First-principles data

1. Cr2TeO6 [P-31m]: r²SCAN+rVV10 net moment 0.0 μB per atom
2. hexagonal Cr₄ZnC₂P [No. 187]: r2SCAN meta-GGA net moment 0.0 μB per atom
3. α-VO(TeO3) [P21/c]: r²SCAN+U net moment 0.2 μB per atom
4. monoclinic Mn₂Fe₃Ni₂ [No. 12]: r2SCAN meta-GGA (remark: not the ground state) net moment 2.2 μB per atom
5. monoclinic ordered Ba₀.₇₅Sr₀.₂₅CoO₃ [No. 6]: r²SCAN+U net moment 0.0 μB per atom
6. monoclinic Y₂Co₂BeSi [No. 12]: r2SCAN meta-GGA net moment 0.0 μB per atom
7. monoclinic NaOsAsO₆ [No. 5]: r2SCAN meta-GGA net moment 0.0 μB per atom
8. monoclinic La₂Al₂Ge₃ [No. 12]: r²SCAN+rVV10 net moment 0.0 μB per atom